First-principles data

| crystal | functional | gravimetric density [g/cm³] | elastic modulus (E) [GPa] | mean bond length [angstrom] |
|---|---|---|---|---|
| glassy Sb$_{15}$Se$_{85}$ (at.%) | r2SCAN+rVV10 | 4.580 | 13.530 | 2.482 |